tetragonal ScNiRh2B (space group P4/mmm, no. 123), (212) surface plane, NM calculation
functional: r²SCAN
surface energy: 2.42 J/m2

tetragonal MoCo3Al2 (space group P4/mmm, no. 123), (101) surface plane, 10.5-Å-thick slab
functional: DFT-LDA
density of states within about 0.2 eV of the Fermi level: 0.796 states/eV per atom

La2SbO (space group P4/nmm)
functional: r2SCAN+rVV10
shear modulus: 36.9 GPa
Young's modulus: 95.6 GPa
Poisson ratio: 0.30
density: 6.72 g/cm³
hydrostatic bulk modulus: 77.8 GPa
universal anisotropy index: 1.3

I4/mmm ZrAl3(001) on Fm-3m Cu(100)
functional: r2SCAN+rVV10
work of separation: 3.31 J/m²
shortest distance across: 2.41 Å
contact potential: -0.366 eV